Computed values

According to MS2, rhombohedral TiF3 has a net magnetic moment of 1.0 μB per formula unit.
According to r2SCAN, HfGdKO4 (Pnma) has a net magnetic moment of 0.00 μB per formula unit.
According to r2SCAN+D3, Yb3K6P5S20 (C2/c) has a net magnetic moment of 1.00 μB per formula unit.
According to HSE06+D3, P4O7Se (P-1) has a net magnetic moment of 0.00 μB per formula unit.
According to PBE+U, Mn2CdO5 (Cmcm) (remark: another spin order may be lower) has a net magnetic moment of 6.0 μB per formula unit.
At the r2SCAN+rVV10 level, Co2Sr3O4Cl2 (I4/mmm) (remark: other calculations of this phase find no net moment) shows a net magnetic moment of 4.75 μB per formula unit.
At the r2SCAN+rVV10 level, Ba2LaBiO6 (C2/m) shows a net magnetic moment of 0.00 μB per formula unit.
According to PBEsol, TiAu2Zn (P4/mmm) has a net magnetic moment of 0.77 μB per formula unit.
At the PBE level, Cr2CuS4 (Pbam) shows a net magnetic moment of 5.08 μB per formula unit.
At the rev-vdW-DF2 level, BiRuCeO (P4/nmm) (remark: another spin order may be lower) shows a net magnetic moment of 0.87 μB per formula unit.
At the r2SCAN level, Be2Ni3Si4 (I-4m2) shows a net magnetic moment of 0.00 μB per formula unit.
According to r2SCAN, Ga2Mn (P4/mmm) has a net magnetic moment of 0.00 μB per formula unit.
According to optB86b-vdW, Pb2V (P6_222) (remark: another spin order may be lower) has a net magnetic moment of 1.13 μB per formula unit.
According to r2SCAN+rVV10, Nb2AuPd3Te12 (Pm) has a net magnetic moment of 0.00 μB per formula unit.
At the r2SCAN level, AgOF (P-1) shows a net magnetic moment of 0.00 μB per formula unit.
According to PBEsol, Ga4Co3Mn (P4/mmm) has a net magnetic moment of 2.35 μB per formula unit.
At the r2SCAN+rVV10 level, Zn5Sb2Br4 (P321) shows a net magnetic moment of 0.00 μB per formula unit.
According to AM05, Pt5Cr (P4/mmm) (remark: another spin order may be lower) has a net magnetic moment of 0.76 μB per formula unit.
At the r2SCAN level, ZrCuCsSe3 (Cmcm) shows a net magnetic moment of 0.00 μB per formula unit.
At the r2SCAN level, InVSc2C (P4/mmm) shows a net magnetic moment of 1.9 μB per formula unit.
According to r2SCAN+U, Ti4Rb2O9 (C2/m) has a net magnetic moment of 0.00 μB per formula unit.
At the r2SCANh level, orthorhombic FeYO3 (remark: in its own antiferromagnetic order) shows a net magnetic moment of 0.00 μB per formula unit.
According to r2SCAN, Sn4BeCs2 (F-43m) has a net magnetic moment of 0.00 μB per formula unit.
At the PW91 level, Pb3V (Pm-3n) (remark: another spin order may be lower) shows a net magnetic moment of 3.35 μB per formula unit.
At the r2SCAN+rVV10 level, NaMgPO4 (Pnma) shows a net magnetic moment of 0.00 μB per formula unit.
According to HSE06, Sn2VTiO8 (Immm) (remark: another spin order may be lower) has a net magnetic moment of 1.00 μB per formula unit.
According to HSEsol, AlZrNi2 (Fm-3m) has a net magnetic moment of 0.9 μB per formula unit.
According to PBEsol, Cr4GeC2As (P-6m2) (remark: doubtful) has a net magnetic moment of 0.04 μB per formula unit.
According to r2SCAN, PbCoIrO6 (P-31m) (remark: another spin order may be lower) has a net magnetic moment of 2.04 μB per formula unit.
At the r2SCAN level, PdCs2GeO4 (P4_2/m) shows a net magnetic moment of 0.00 μB per formula unit.
At the r2SCAN level, ZrSc3C3O (R-3m) shows a net magnetic moment of 0.00 μB per formula unit.
According to r2SCAN, BaGe2 (Pnma) has a net magnetic moment of 0.00 μB per formula unit.